Computed values

We ran HSE on KZnBe3F9 (P-6c2) and found that its calculated least direct gap is 8.81 eV.

We ran HSE on CsHfNaO3 (I4mm) and found that its calculated least direct gap is 5.66 eV.

When Rb2Se3 (Cmc2_1) is calculated with HSE, the calculated least direct gap is 1.67 eV.

We ran HSE on Ruddlesden-Popper barium orthoplumbate and found that its calculated least direct gap is 3.17 eV.

We ran HSE on Ge3MnTe4 (R3m) and found that its calculated least direct gap is 0.81 eV.

When InSbO4 (indium antimonate) (I4_1md) is calculated with HSE, the calculated least direct gap is 2.31 eV, the density is 6.82 g/cm³ and the energy above competing phases is 40 meV/atom. Experiment gives InSbO4 (tetragonal, P42/mnm) a density of 6.89 g/cm³ (calculated from lattice parameters).

When tetragonal niobyl phosphate is calculated with HSE, the calculated least direct gap is 5.20 eV.

When Ba2Li2MoO6 (R-3m) is calculated with r²SCAN, the calculated least direct gap is 2.72 eV.

When KAl2(BO3)2F (R32) is calculated with HSE, the calculated least direct gap is 6.38 eV, the density is 2.13 g/cm³ and the energy above competing phases is 56 meV/atom.

We ran HSE on Na2HgO2 (I4/mmm) and found that its calculated least direct gap is 2.99 eV.

We ran HSE on ilmenite-type ZnTiO3 (R-3) and found that its calculated least direct gap is 4.79 eV. When ZnTiO3 (R-3) is measured, the band gap is 3.1 eV.

We ran HSE on Br2Cs2I5Tl3 (P4/mmm) and found that its calculated least direct gap is 1.31 eV.

When O7Sn2Te (C222_1) is calculated with r²SCAN, the calculated least direct gap is 1.49 eV.

We ran r²SCAN on Co2Na3O4 (C2/c) and found that its calculated least direct gap is 0.42 eV.

When AgBa2O6Re (Fm-3m) is calculated with HSE, the calculated least direct gap is 2.37 eV.

When InSBr (Pmmn) is calculated with HSE, the calculated least direct gap is 2.72 eV.

When KBaAs (P63/mmc) is calculated with r2SCAN+rVV10, the calculated least direct gap is 1.09 eV.

When Ag3Br3ClI (Aem2) is calculated with r2SCAN+rVV10, the calculated least direct gap is 2.03 eV.

When CsTl4F5 (I4) is calculated with HSE, the calculated least direct gap is 4.07 eV.

When SrMgO2 (P4/nmm) is calculated with HSE, the calculated least direct gap is 5.00 eV and the density is 4.38 g/cm³.

We ran HSE on Br6S2Sn5 (C2/m) and found that its calculated least direct gap is 2.06 eV.

We ran r2SCAN+U on F6LiMn2 (Pc) and found that its calculated least direct gap is 0.93 eV.

We ran r²SCAN on BKSe3Tl2 (P2_1/m) and found that its calculated least direct gap is 1.57 eV.

When Na2CdO2 (Pccn) is calculated with HSE, the calculated least direct gap is 2.27 eV.

When CdSc2O4 (Fd-3m) is calculated with HSE, the calculated least direct gap is 4.49 eV.

When FeINa2O6 (P2_1/c) is calculated with HSE, the calculated least direct gap is 3.31 eV and the density is 4.95 g/cm³.

When MnF2 (manganese difluoride) (P-31m) is calculated with r2SCANh, the calculated least direct gap is 4.34 eV and the density is 4.06 g/cm³. As measured, MnF2 (rutile, P42/mnm) has a band gap of 9.0 eV. As measured, MnF2 (tetragonal, P42/mnm) has a density of 3980 kg/m³ (298 K).

When FeLiNi3O5 (Cm) is calculated with r2SCAN+U, the calculated least direct gap is 2.51 eV.

We ran r2SCAN+D4 on ordered AuI0.5Br0.5 (C2/m) and found that its calculated least direct gap is 2.30 eV.

When O5PbSr4 (C2/m) is calculated with HSE, the calculated least direct gap is 3.90 eV.

When monoclinic double perovskite InNbO6Sr2 is calculated with r2SCANh, the calculated least direct gap is 5.29 eV, the density is 5.97 g/cm³ and the energy above competing phases is -35 meV/atom.

When AlCr3O6 (R3) is calculated with r2SCAN+U, the calculated least direct gap is 3.17 eV.